Calculated properties

Compound; Symmetry; Case; Functional; Remark; Result
Sn₂Cd₃SSe₄; #44; on the lattice of Zn2Cd3SSe4; hybrid DFT (HSE06); -; computed band gap E_g 1.12 eV
Ba₅PtAs₂O; #36; -; r²SCAN+rVV10; -; "energy above the ground-state hull 52 meV atom⁻¹; cohesive energy E_c 4.46 eV/atom; mass per unit volume 6.01 g/cm^3; ΔE_f with SOC -1.523 eV/atom"
FeNi₁₂In₃; #123; -; DFT (r2SCAN); -; "V_zz at the Fe nucleus 0.04 ×10²¹ V/m²; iron electric field gradient (EFG) asymmetry parameter 0.00"
Pd₂Ni; #139; +3% uniaxial strain along [001]; PBEsol+DMFT; -; "highest long-lived on-site d-electron moment in the paramagnetic (PM) phase 0.739 Bohr magnetons; largest unscreened (instantaneous) d-shell local moment 1.062 Bohr magnetons"
K₃NaCe₂S₆; #12; -; hybrid DFT (HSE06); -; "computed minimum direct band gap 2.56 eV; computed E_g^SOC 2.42 eV"
Sc₆SiSe₃S₂; #12; -; DFT (r2SCAN); -; "second-order elastic constant C44 71.3 GPa; second-order elastic constant C55 71.6 GPa; second-order elastic constant C66 57.6 GPa; second-order elastic constant C15 -20.2 GPa; second-order elastic constant C25 20.0 GPa; second-order elastic constant C35 -0.3 GPa"
Pt₂Ge/InGaAs₂ (110); -; -; DFT (r2SCAN); -; interface energy 0.39 J/m^2
V₂O; #164; -; DFT (PBEsol); without LO-TO splitting; maximum zone-center phonon frequency (no LO-TO splitting) 501 1/cm
Y₂ZnO₄; #12; conduction electrons; r²SCAN with spin–orbit coupling; -; "S (600 K, doping 1e+18 cm⁻³) -514 uV/K; S (600 K, doping 1e+19 cm⁻³) -317 uV/K; S (600 K, doping 1e+20 cm⁻³) -139 uV/K; S (600 K, doping 1e+21 cm⁻³) -30 uV/K"
Mg₅Au₃Zn; #193; -; DFT (r2SCAN); -; "V_zz at the Zn nucleus -1.31 ×10²¹ V/m²; zinc electric field gradient (EFG) asymmetry parameter 0.00; magnitude of e²qQ/h at the Zn site 3.86 MHz; Zn NQR frequency ν_NQR (highest line) 1.16 MHz"
Sc₄SbS₃; #65; (010) face; DFT (r2SCAN); -; surface energy 0.53 J/m^2
CaNiP₂O₇; #2; at 300 K; r²SCAN+U; -; "wavenumber below which modes carry 50% of the heat in a polycrystal with 100 nm grains 98 1/cm; wavenumber below which modes carry 90% of the heat in a polycrystal with 100 nm grains 297 1/cm"